DFT results

La-Au-Sn-Bi compound La2Au4SnBi in P-3m1 / r²SCAN / atomic volume 24.8 Å³/atom
CuAlGeS4 in I-4, Cr on Cu's site / r²SCAN with HSE06 band edges (remark: further charges may be stable) / (0/+1) level relative to the valence band maximum 1.40 eV / (0/+1) level's depth below the conduction band minimum 1.58 eV / (-1/0) level relative to the valence band maximum 2.79 eV / (-1/0) level's depth below the conduction band minimum 0.18 eV
Sc-Hf-Zn compound Sc3HfZn4 in P4/mmm / r²SCAN / shear modulus 50.8 GPa / Young modulus 128 GPa / Poisson's ratio 0.27 / ρ 6.54 g/cm^3 / bulk modulus 91.5 GPa / A^U 1.6
K2LaPaS4 (potassium lanthanum protactinium sulfide) in P2/m / r²SCAN+rVV10 / minimum Pa–S interatomic distance 2.81 Å / minimum La–S interatomic distance 2.90 Å / minimum K–S interatomic distance 3.15 Å